DFT results

Calculations on GeSbTe glass (atomic ratio Ge:Sb:Te = 34:31:35) with r2SCAN+rVV10 (remark: a learned potential made the glass; this method failed its lab check; its conductivities tend to be low) yield an Allen–Feldman thermal conductivity κ_AF at T = 600 K of 0.160 W/m-K.
Calculations on Sc5SiS4 (I4/m) with r2SCAN yield a hyperbolic bandwidth of 0.00 eV, a C* (CIE L*C*h) of 7, a L* of 62.8, an a* value of -6, a CIELAB yellow-blue coordinate b* of -3 and a minimum plasma energy over polarizations of 4.54 eV.
Calculations on ScNi3As2 (C2/m) with r2SCAN yield a ρ of 7.41 g/cm3, a formation energy with respect to competing phases of 5 meV atom⁻¹, a cohesive energy E_c of 4.63 eV/atom and a total density of states (TDOS) at E_F of 0.52 per eV per atom.
With r2SCAN+U, we obtain for a random alloy of BaMo0.2Sn0.8(PO4)2 (C2/m) an average first-neighbour Mo–O interatomic distance of 2.03 angstrom and an average first-neighbour Sn–O interatomic distance of 2.04 angstrom.
With rVV10, we obtain for monoclinic benzene (C6H6) (biaxial ε_∥ = -3%, (001) plane) a strain energy per atom of 0.714 meV atom⁻¹ and a direction-averaged in-plane stress σ_ip (positive for tension) of -0.416 GPa.
With revTPSS, we obtain for TiCo2CuAlGa (Amm2) a density of states within about 0.4 eV of the Fermi energy of 0.594 states/eV per atom.
Calculations on Ti6NSe2 (C2/m) with r2SCAN yield a 11 component of the elastic stiffness tensor in Voigt notation of 186 GPa, a 12 component of the elastic stiffness tensor in Voigt notation of 114 GPa, a 13 component of the elastic stiffness tensor in Voigt notation of 127 GPa, a 22 component of the elastic stiffness tensor in Voigt notation of 257 GPa, a 23 component of the elastic stiffness tensor in Voigt notation of 99.0 GPa and a 33 component of the elastic stiffness tensor in Voigt notation of 259 GPa.
Calculations on Cs5BrF4 (C2/m) with r2SCAN+rVV10 yield an electric field gradient V_zz at Br of -2.68 ×10²¹ V/m², a bromine electric field gradient (EFG) asymmetry parameter of 0.90, a Br NQCC (absolute value) of 20.0 MHz and a max. NQR freq. (Br) of 11.3 MHz.
Calculations on Y2IrPd3In2 (P3m1) with r2SCAN yield a shear modulus μ of 37.4 GPa, an elastic modulus of 101 GPa, a lateral contraction ratio ν of 0.35, a ρ of 9.52 g/cm3, a K of 116 GPa and a universal anisotropy index (5G_V/G_R + K_V/K_R − 6) of 0.04.
Calculations on a Cu antisite on the Y site in 3R delafossite YCuO2 (defect formation energy minimized over growth conditions) with r2SCAN with HSE06 band edges (remark: further charges may be stable) yield an E_f(q = -1, E_F = E_VBM) of 3.10 eV, an E_f(q = -2, E_F = E_VBM) of 4.81 eV and an E_f(q = -4, E_F = E_VBM) of 11.89 eV.
Calculations on BaSrAu2S2H2 (P4mm) (keeping the BaSrAu2S2F2 lattice) with r2SCAN yield a calculated minimum direct band gap of 0.780 eV.
Calculations on C13H14O4 (P-1) with r2SCAN+rVV10 yield a bulk-to-shear modulus ratio of 3.11, a longitudinal sound velocity of 3.94 km/s, a S-wave velocity V_S of 1.87 km/s, a v_m of 2.10 km/s, a θ_Debye of 296 K and a theoretical minimum κ_L of 0.96 W/m-K.
With r2SCAN+rVV10, we obtain for CsAs4O6I (P6/mmm) an rms vibrational amplitude of cesium along a single axis at T = 0 K of 0.046 angstrom, an rms vibrational amplitude of arsenic along a single axis at T = 0 K of 0.041 angstrom, an rms vibrational amplitude of oxygen along a single axis at T = 0 K of 0.061 angstrom and an rms vibrational amplitude of iodine along a single axis at T = 0 K of 0.047 angstrom.
With r2SCAN, we obtain for amorphous Hf91Al9 oxynitride with 50% N (remark: a learned potential made the glass) a DC dielectric constant of 24.0.
Calculations on ilmenite-type sodium manganese trichloride (+3% biaxial strain parallel to (11-20), zero out-of-plane strain) with PBEsol yield a lowest ω_opt(Γ) (< 0 if imaginary) of 77.98 cm⁻¹.
With r2SCAN, we obtain for Sr6Ag3Ge5 (Cm) an unscreened plasma frequency of 1.91 eV, a root mean square (RMS) electron velocity on the Fermi surface of 2.85 ×10⁵ m/s, a ρλ of 47.4 ×10⁻¹⁶ Ω m², a lowest Drude plasma frequency of 0.97 eV, a largest intraband plasma frequency of 2.60 eV and a resistivity–mean free path product along the best axis of 27.8 ×10⁻¹⁶ Ω m².